Simulation summary

| crystal | theory | remark | result |
|---|---|---|---|
| Zn0.5625Cd0.4375S/Ge heterostructure grown on Ge(110) | HSE06+SOC | - | hole barrier from the first layer into the second -2.023 eV; calculated first layer's gap 2.558 eV; calculated second layer's gap 0.716 eV |
| Al0.0625Ga0.9375N/AlN heterostructure grown on AlN(0001) | HSE06+SOC | this method failed a lab check: barrier for holes | hole barrier from the first layer into the second 0.838 eV |
| La0.5Bi0.5ScO3/Ba0.5Pb0.5Zr0.5Sn0.5O3 heterostructure grown on Ba0.5Pb0.5Zr0.5Sn0.5O3(001) | a dielectric-dependent hybrid+SOC | - | hole barrier from the first layer into the second 0.728 eV; calculated first layer's gap 3.858 eV; calculated second layer's gap 4.588 eV |
| β-Al1.5In0.5O3/β-Ga2O3 on β-Al1.5In0.5O3(−201) | a dielectric-dependent hybrid+SOC | this method failed a lab check: barrier for holes | hole barrier from the first layer into the second -0.071 eV |
| AlP0.8125Sb0.1875/In0.5625Al0.4375P heterostructure grown on Al0.625Ga0.375As(001) | HSE06+SOC | - | hole barrier from the first layer into the second 0.288 eV; calculated first layer's gap 1.511 eV; calculated second layer's gap 2.200 eV |
| InSb/MgTe heterostructure grown on InSb(110) | HSE06+SOC | - | hole barrier from the first layer into the second 1.50 eV; calculated first layer's gap 0.0771 eV; calculated second layer's gap 2.89 eV |
| ZnS0.625Te0.375/Ge heterostructure grown on Ge(110) | HSE06+SOC | - | hole barrier from the first layer into the second -1.121 eV; calculated first layer's gap 1.989 eV; calculated second layer's gap 0.716 eV |
| CaZr0.5Hf0.5O3/PbSnO3 heterostructure grown on PbSnO3(001) | a dielectric-dependent hybrid+SOC | - | hole barrier from the first layer into the second -0.985 eV; calculated first layer's gap 6.286 eV; calculated second layer's gap 3.003 eV |